When NaBO2 (R-3c) is calculated with r2SCAN+D3, the cell volume V (hexagonal axes) is 756.7 Å³ and the number of formula units Z is 18.
We ran r²SCAN on Hf4GaSi (I422) and found that its cell volume V is 228.9 Å³ and its number of formula units Z is 2.
When CaSn2Se3 (Immm) is calculated with HSE06, the cell volume V (Z = 2) is 326.3 Å³ and the volume per atom is 27.19 Å³.
When Zr4RuN4 (I4/m) is calculated with PET-OMAD-S (machine-learned potential), the cell volume V is 223.6 Å³, the number of formula units Z is 2 and the volume per atom is 12.42 Å³.
When Cs2BiH (Pnma) is calculated with r²SCAN, the cell volume V (16 atoms) is 706.9 Å³.
We ran r²SCAN on YAl5N6 (C2/m) and found that its cell volume V is 224.6 Å³ and its number of formula units Z is 2.
We ran PBE+U on Sr2CaMn4O8 (Cmmm) and found that its cell volume V (Z = 2) is 427.2 Å³.
When Bi3MnFeSb3O14 (R-3m) is calculated with PET-OMat-S (machine-learned potential) (remark: not the ground state), the cell volume V (hexagonal axes) is 884.1 Å³ and the number of atoms in the cell is 66.
When ZrSnBr8 (P2) is calculated with MACE-MPA-0+D3(BJ) (machine-learned potential), the cell volume V is 321.2 Å³ and the number of formula units Z is 1.
When Ca2TiVO6 (P4/mmm) is calculated with PET-OMat-S (machine-learned potential), the cell volume V (10 atoms) is 115.8 Å³.
When EuGa2Al2O7 (C2/c) is calculated with PBE+U, the cell volume V is 676.8 Å³ and the number of atoms in the cell is 48.
We ran r2SCAN+rVV10 on Eu2BS3Br (Cc) and found that its cell volume V (28 atoms) is 670.3 Å³.
We ran r2SCAN0 on InBr (Cmcm) and found that its cell volume V is 264.9 Å³ and its number of atoms in the cell is 8.
We ran r2SCAN+rVV10 on La2BiO2 (Cmce) and found that its cell volume V (Z = 8) is 940.0 Å³.
When Y2Sc2InN5 (I4/mmm) is calculated with PET-MAD-S 1.6 (machine-learned potential), the cell volume V is 261.0 Å³ and the number of atoms in the cell is 20.
When La2Au2GeSn (P3m1) is calculated with PET-MAD-S 1.6 (machine-learned potential), the cell volume V is 152.3 Å³ and the number of formula units Z is 1.
We ran r2SCAN+U on KMnScF6 (P-31c) and found that its cell volume V (18 atoms) is 298.6 Å³.
We ran PBEsol on B8P2As2Bi3Sb (Pm) and found that its cell volume V (Z = 1) is 255.6 Å³.
We ran PET-MAD-S 1.6 (machine-learned potential) on In2NSb (R3m) and found that its cell volume V (hexagonal axes, 24 atoms) is 534.4 Å³ and its volume per atom is 22.26 Å³.
We ran SevenNet-0+D3(BJ) (machine-learned potential) on Cs2AgScCl6 (P4/mmm) and found that its cell volume V (10 atoms) is 290.9 Å³.
We ran r2SCAN+SOC on VAu (P2_1/m) and found that its cell volume V (Z = 2) is 61.61 Å³.
When CdAlGeN3 (Cc) is calculated with HSEsol, the cell volume V (Z = 4) is 284.2 Å³.
We ran r²SCAN on Rh2AgGe (P4/mmm) and found that its cell volume V (4 atoms) is 58.39 Å³ and its volume per atom is 14.60 Å³.
We ran r²SCAN on CaYCo4 (F-43m) and found that its cell volume V is 371.5 Å³, its number of formula units Z is 4 and its volume per atom is 15.48 Å³.
When Sr2CdSb2 (Cmc21) is calculated with HSE06, the cell volume V is 681.9 Å³ and the number of formula units Z is 4.
We ran r2SCAN+rVV10 on Lu2CCl2 (R-3m) and found that its cell volume V (hexagonal axes) is 300.3 Å³, its number of atoms in the cell is 15 and its volume per atom is 20.02 Å³.
We ran r2SCAN+rVV10+SOC on Hf4N (Cmmm) and found that its cell volume V (10 atoms) is 183.2 Å³.
When theta-Al2O3 is calculated with r2SCAN+rVV10, the cell volume V (Z = 4) is 186.2 Å³.
When NbMo2Al6 (C222) is calculated with PBEsol, the cell volume V (Z = 2) is 280.2 Å³.
When ScPd3B (Pm-3m) is calculated with PBEsol+U, the cell volume V is 72.72 Å³ and the number of atoms in the cell is 5.
When ZrTiN2 (P-6m2) is calculated with r²SCAN, the cell volume V is 43.14 Å³, the number of formula units Z is 1 and the volume per atom is 10.79 Å³.
When V2In (I4/mmm) is calculated with HSE06, the cell volume V (6 atoms) is 94.33 Å³.